r2SCAN with the coupling to phonons run on NbMo6N4 (C2/m) finished: Sommerfeld coefficient γ in r2SCAN = 19.24 mJ/(mol K²)
r2SCAN with the coupling to phonons run on hexagonal C3 Sc1 W2 (P-6m2, #187) finished: Sommerfeld coefficient γ in r2SCAN = 9.16 mJ/(mol K²)
r2SCAN with the coupling to phonons run on pyrite-type PdSb₂ finished: Sommerfeld coefficient γ in r2SCAN = 2.69 mJ/(mol K²)
r2SCAN with the coupling to phonons run on orthorhombic La2 Ni1 Si1 (Amm2, #38) finished: Sommerfeld coefficient γ in r2SCAN = 23.38 mJ/(mol K²)